Computed values

DFT (PBEsol) run on Ti3HfCN3 (P4mm, No. 99) finished: bulk modulus B = 274 GPa
r2SCAN meta-GGA run on Li2SeO4·H2O (P21, No. 4) finished: shear modulus of elasticity = 17.2 GPa, tensile modulus = 41.0 GPa, Poisson's ratio = 0.19, mass density = 2.59 g/cc, bulk modulus −V(∂P/∂V) = 22.0 GPa, universal elastic anisotropy index = 0.42; vs expt.: density 2.565 g/cm³
r2SCAN+U run on NiIr2O5 (Cmc21) finished: formation energy per atom = -1.03 eV atom⁻¹
r2SCAN meta-GGA run on MgInF5 (C2/c), at 300 K finished: phonon thermal conductivity = 3.1 W m⁻¹ K⁻¹, lattice thermal conductivity κ_pure of isotopically pure material = 3.1 W m⁻¹ K⁻¹, lattice thermal conductivity at a crystallite size of 100 nm = 2.6 W m⁻¹ K⁻¹, lattice thermal diffusivity αL = 1.2 mm²/s, constant-volume volumetric heat capacity ρc_v = 2.64 MJ/(m³ K), mode-heat-capacity-weighted average anharmonic linewidth as a percentage of frequency = 4.7